Simulation summary

DFT (r2SCAN) run on MnRhPdIn (P21/m), (122) surface finished: vacuum work function = 4.36 eV